First-principles data

formula & symmetry & functional & cell volume [Å³] & number of formula units Z \\
\hline
BaRh$_2$B$_2$ & I4/mmm & r²SCAN & 174.9 & 2 \\